Computed values

When RbPbIrH6 in P3m1 is calculated with HSE06+BSE, the lowest optically allowed excitonic transition energy is 2.511 eV. We ran HSE06+BSE on NaLiCo2O4 in R-3m (1 + 1 superlattice) (remark: doubtful: differences from other cells or methods may come from unequal k-meshes, smearings or other settings) and found that its lowest optically allowed excitonic transition energy is 3.722 eV. When rhombohedral C4Cl3CoO4Pb in R3 (using the C4Cl3CoO4Ge cell parameters) is calculated with HSE06+BSE, the lowest optically allowed excitonic transition energy is 2.472 eV.